1. AlB4N5 (space group I-4m2, #119), at 10 GPa: DFT (r2SCAN) lowest optical phonon frequency at Γ (imaginary shown as negative) 256.1 cm-1, average lattice thermal conductivity at room temperature 284.1 W m⁻¹ K⁻¹, κ_L (⊥ c, 300 K) 347.0 W m⁻¹ K⁻¹, average κ_L at room temperature (isotopically pure) 333.9 W m⁻¹ K⁻¹
2. CuHg2GaTe4 (space group I-4, #82): DFT (r2SCAN) lowest optical phonon frequency at Γ (imaginary shown as negative) 27.40 cm-1, κ_L (⊥ c, 300 K) 1.478 W m⁻¹ K⁻¹
3. Co2Zn2AlSn (space group Amm2): MACE-MPA-0 (machine-learned potential) lowest optical phonon frequency at Γ (imaginary shown as negative) 48.38 cm-1
4. SrNiMn2 (space group R3m): hybrid DFT (HSE06) (remark: not the ground state) lowest optical phonon frequency at Γ (imaginary shown as negative) 71.19 cm-1